crystal & space group & system & method & remark & result & observed \\
\hline
YTl2BiSeS3 & Pm & - & r2SCAN & - & V/N 27.6 Å³ per atom & - \\
AgAlTeS & No. 24 & - & r2SCAN+rVV10 & - & main component Vzz of the EFG tensor at Ag 3.69 ×10²¹ V/m²; electric field gradient asymmetry η at the silver nucleus 0.97; main component Vzz of the EFG tensor at Al -0.44 ×10²¹ V/m²; electric field gradient asymmetry η at the aluminum nucleus 0.85; size of the Al NMR quadrupolar coupling CQ 1.56 MHz; highest Al NQR frequency 0.422 MHz & - \\
Mg6Se5S & No. 12 & - & HSE06 & - & calculated band gap 2.79 eV & - \\
SrSn2Se3(001) surface & No. 71 & a half-occupied layer of SrSe termination above SnSe, from the bulk band edges & r2SCAN+rVV10 & - & VBM depth below vacuum 2.93 eV & - \\
Ba2SnS5 & P21/c & - & r2SCAN+rVV10 & - & bulk modulus 37 GPa & - \\
Co4Ir3 & No. 2 & - & r2SCAN & - & average net Bader charge per Co atom 0.43 e; average net Bader charge per Ir atom -0.57 e & - \\
Cd2ZnS2Te(100) surface & No. 44 & 8.3 Å thick film & PBEsol & - & VBM depth below vacuum 5.51 eV & - \\
non-crystalline O0.6La0.2Al0.2 & - & Al antisite on the La site, averaged over sites, Fermi level at the valence band maximum, referenced to fcc Al and double-hcp La & r2SCAN & the same calculation in HSE06 failed its lab check; a learned potential made the glass & ΔEf (charge state +1) 2.17 eV; ΔEf (charge state 0) 2.39 eV; ΔEf (charge state -1) 6.46 eV & - \\
pyrophanite (MnTiO3) & - & - & r2SCAN+U & - & ΔE_hull 0.0 meV/atom; ρ_calc 4.59 g/cc & density = 4.58 g/cm³ (pyrophanite, calculated from cell dimensions, X-ray cell) \\
ZnAs2 & No. 98 & in the CdAs2 lattice & PBEsol & - & calculated band gap 0.00 eV & unstrained ZnAs2 (P21/c): band gap = 0.92 eV \\
Zn5GaAl6 & C2/m & - & r2SCAN & - & calculated band gap 0.00 eV & - \\
cubic ZnS(110) on trigonal Sm2O2Se(01-11) & - & - & r2SCAN+rVV10 with HSE06 band edges & 4f levels left out & hole barrier from ZnS into Sm2O2Se -0.666 eV; electron barrier from Sm2O2Se into ZnS -0.233 eV & - \\
Ni5Ge & Cmme & (110) surface, 6.0 Å film & r2SCAN & - & surface energy 1.80 J/m2 & - \\
AgCrSe2 & No. 160 & - & HSE06 & - & high-frequency relative permittivity 11.4; index of refraction (n) 3.38; n_max − n_min 0.273; normal-incidence reflectivity from ε∞ 0.295; optical polarizability 14.8 Å³ per formula unit & - \\
ScTi9N9 & No. 2 & - & r2SCAN & - & G-modulus 171 GPa; modulus of elasticity 421 GPa & - \\
brannerite-type ZnV2O6 & No. 12 & under uniaxial strain of -1% in the [001] direction & HSE06 & - & CBM effective mass 1.53 m_0 & - \\
Y6GeC2S3 & No. 12 & - & r2SCAN & - & density of states at the Fermi energy 0.10 per eV per atom & - \\
MgPt5P & No. 123 & - & PBEsol + spin-orbit coupling & - & intraband plasma frequency Ωp 3.8 eV; square root of the mean-square Fermi velocity 0.44 ×10⁶ m/s; ħω_ln 13 meV; ħω̄_2 18 meV; λ⟨ω²⟩ 78 meV²; energy below which phonons contribute 50% of the EPC constant λ 12 meV & - \\
CaZnV2O6 & No. 2 & - & r2SCAN+U & - & electron effective mass mn* (density of states) 7.0 m_0; effective density of states in the conduction band at room temperature 4.6e+20 per cm³; energy separation to the next conduction band of the same spin 0.01 eV; exchange splitting between the conduction band minima of the two spin channels 0.74 eV; hole effective mass 4.8 m_0; density of states effective mass of holes 4.4 m_0 & - \\
BaOsCl6 & No. 166 & - & r2SCAN + spin-orbit coupling & may be wrong, to judge by measurements & MAE per unit volume -60.1 MJ/m³; magnetic anisotropy energy (MAE) -76 meV per magnetic atom & - \\
KGaSnS4 & I-4 & -1.5% biaxial strain in the (001) plane & r2SCAN & without LO-TO splitting & highest optical phonon frequency at Γ 371 cm⁻¹ & - \\
Tl4HClBr2 & No. 10 & - & PET-OMAD-S (machine-learned potential) & - & bulk modulus 19 GPa & - \\
Nb6PdGa & No. 200 & - & r2SCAN & - & bulk modulus 184 GPa & - \\
NiCu7 & No. 225 & in the PdCu7 lattice & AM05 & - & magnetic moment per atom 0.00 μB per atom & - \\
SnPb2O4 & No. 1 & - & rVV10 & - & V/N 18.4 Å³ per atom & - \\
cubic BaFeO3 & - & - & r2SCAN & doubtful & electron spin polarization in an energy window around EF 70.95 % & - \\
Ca2ZnP2 & No. 36 & - & HSE06 & - & calculated band gap 1.71 eV & - \\
MgZr(PO4)2·4H2O & P-1 & - & r2SCAN & - & ΔE_hull 0.0 meV/atom; atomisation energy per atom 4.80 eV per atom; ρ_calc 2.66 g/cc & - \\
RbTl2AlF6 & No. 166 & - & r2SCAN & - & ΔE_hull 2 meV/atom; atomisation energy per atom 4.34 eV per atom; ρ_calc 5.77 g/cc; heat of formation with spin-orbit effects included -2.923 eV per atom & - \\
MnAl & Pm-3m & Pd substituting for Al, 1 in 16 & LDA & - & DOS within ~0.4 eV of EF 1.206 states/eV per atom; electron spin polarization in an energy window around EF -56.01 %; net magnetic moment of the simulation cell (spin only) 33.11 Bohr magnetons; maximum site-projected spin moment 2.108 Bohr magnetons & - \\
Y2Fe2Si2C & No. 12 & - & PBEsol & - & enthalpy of formation -0.78 eV per atom & - \\
cubic ZrN(100)/NaCl-type TbAs(100) junction & - & - & r2SCAN+rVV10 & - & interfacial work of separation 1.17 J/m2; shortest nearest-neighbour distance across the interface 2.83 Å; contact potential difference -1.80 eV & - \\